Calculated properties

| Formula | Space group | Case | Theory | Remark | Result |
|---|---|---|---|---|---|
| CoPtIrO6 | P-31c, #163 | at 300 K | r2SCAN+U | - | median heat-carrier speed in the least thermally conductive direction 1.5 km s⁻¹; median lifetime of the phonons responsible for heat conduction along the hardest heat-flow direction 11 ps |
| CaHgSn(101) surface | Pnma, #62 | - | r2SCAN+rVV10 | - | surface energy per unit area 0.7 J m⁻² |
| Mg4AlSe5 | I4/mmm, #139 | - | DFT (r2SCAN) | - | E_form -1.3 eV per atom |
| ordered Ga0.5Al0.5As(100) surface | Imm2, #44 | 9.3 Å film | r2SCAN+D3(BJ) | doubtful: the gap is so narrow that the bands may be crossed or inverted | theoretical E_gap 0.1 eV |
| Ta2VSe2S4 | Cm, #8 | - | r2SCAN+rVV10 | - | electric field gradient Vzz at Ta -22.1 ×10²¹ V/m²; asymmetry parameter of the electric field gradient at Ta 0.15; magnitude of the Ta quadrupole coupling constant 1692 MHz; highest nuclear quadrupole resonance frequency of tantalum 362 MHz; electric field gradient Vzz at V -3.64 ×10²¹ V/m²; asymmetry parameter of the electric field gradient at V 0.04 |
| RbInBr3 | P-3 | - | r2SCAN+rVV10 | - | slope of Eg versus pressure -31.6 meV/GPa; theoretical ∂Eg/∂(ln V) 0.48 eV; theoretical direct-gap volume deformation potential aV 0.32 eV; bulk modulus B 15.1 GPa |
| K2NiF4-type calcium orthogermanate | I4/mmm, #139 | +0.5% uniaxial strain along [110] | TPSS | - | ΔE vs. the undeformed cell 0.128 meV atom⁻¹; tension-positive uniaxial stress 1.015 GPa |
| NaBiSn2O6 | Imm2 | - | DFT (r2SCAN) | - | lowest ω_opt(Γ) (< 0 if imaginary) 13.55 1/cm; mean high-frequency relative permittivity 4.702; directionally averaged long-wavelength refractive index 2.168 |
| 1T-niobium disulfide | - | - | rMGGAC | - | electronic DOS in a window of about ±0.4 eV centered on the Fermi energy 0.526 states/eV per atom |
| Cs2As3 | Fmmm, #69 | - | DFT (r2SCAN) | - | volume 41 Å³ per atom |
| Ho2CuB4O10 | P2_1/c, #14 | - | DFT (r2SCAN) | - | Ho phonon band center 144 1/cm; Cu phonon band center 217 1/cm; B phonon band center 821 1/cm; O phonon band center 554 1/cm |
| Cs3TlV2Br9 | C2/m, #12 | - | r2SCAN+U+rVV10 | - | effective electron mass at 17° to the [101] direction 13 m_0 |